First-principles data

r²SCAN run on trigonal Pb3TlRb2F9 (P31m) finished: unit cell volume (15 atoms) = 293.0 Å³
r²SCAN run on orthorhombic Be2Cd3Se5 (Imm2) finished: unit cell volume (Z = 2) = 472.0 Å³, volume per atom = 23.60 Å³
r2SCAN+rVV10 run on SrRhBi2 (Immm) finished: unit cell volume = 866.6 Å³, number of formula units Z = 8
PET-OMat-S (machine-learned potential) run on GaB5P6 (P31m) finished: unit cell volume (Z = 1) = 156.3 Å³
AM05 run on monoclinic Ba6S5Te (C2/m) finished: unit cell volume = 812.5 Å³, number of atoms in the cell = 24, volume per atom = 33.86 Å³
PBE+D3(BJ) run on Al3PAs2 (P3m1) finished: unit cell volume = 131.6 Å³, number of atoms in the cell = 6
PET-OMAD-S (machine-learned potential) run on tetragonal SnW2P (P4mm) finished: unit cell volume (Z = 1) = 65.84 Å³
r²SCAN run on hexagonal ZnNi3CaC (P6/mmm) finished: unit cell volume = 150.8 Å³, number of formula units Z = 2
r2SCAN+D3(BJ) run on triclinic Si3GeTe4I4 (P1) finished: unit cell volume = 430.8 Å³, number of formula units Z = 1
GGA-PBEsol run on trigonal Al2Co8MoW (P3m1) finished: unit cell volume = 137.9 Å³, number of formula units Z = 1
r2SCAN+rVV10 run on rhombohedral ZnSiF6 (zinc silicofluoride) (R-3) finished: unit cell volume (hexagonal axes) = 255.1 Å³, number of atoms in the cell = 24, volume per atom = 10.63 Å³
MACE-MPA-0 (machine-learned potential) run on monoclinic RuLiO3 (P21/m) (remark: doubtful: it relaxed to a cell whose proportions differ from the given one's by over 8%) finished: unit cell volume = 126.0 Å³, number of atoms in the cell = 10, volume per atom = 12.60 Å³
r²SCAN run on monoclinic Sn2Hg2Ba (C2/m) finished: unit cell volume = 599.8 Å³, number of atoms in the cell = 20, volume per atom = 29.99 Å³
r2SCAN0 run on monoclinic NaErS2O8 (P21/m) finished: unit cell volume = 296.2 Å³, number of formula units Z = 2, volume per atom = 12.34 Å³
r²SCAN run on PtAuAg2 (P-6m2) finished: unit cell volume = 66.64 Å³, number of formula units Z = 1
r²SCAN run on defect chalcopyrite cadmium selenogallate finished: unit cell volume = 365.4 Å³, number of formula units Z = 2, volume per atom = 26.10 Å³
DFT-LDA run on hcp vanadium metal (P63/mmc) finished: unit cell volume (2 atoms) = 25.85 Å³, volume per atom = 12.92 Å³
r2SCAN+U run on K2TlUBr6 (C2/m) finished: unit cell volume = 803.4 Å³, number of atoms in the cell = 20
r2SCAN+U run on Co4Sb2O7 (P3m1) finished: unit cell volume = 194.6 Å³, number of atoms in the cell = 13
MACE-MPA-0 (machine-learned potential) run on cubic TlMgH3 (Pm-3m) finished: unit cell volume = 65.01 Å³, number of formula units Z = 1
SevenNet-0 (machine-learned potential) run on monoclinic NiPdRu2Si4 (Pm) finished: unit cell volume = 108.8 Å³, number of formula units Z = 1
r²SCAN run on Li2BaTe2 (Pnma) finished: unit cell volume (20 atoms) = 589.0 Å³
r2SCAN+rVV10 run on rhombohedral MoTeS (R3m) finished: unit cell volume (hexagonal axes, Z = 3) = 191.5 Å³, volume per atom = 21.28 Å³
r2SCAN+SOC run on monoclinic In2BNSb2 (Cm) finished: unit cell volume (Z = 2) = 264.4 Å³, volume per atom = 22.03 Å³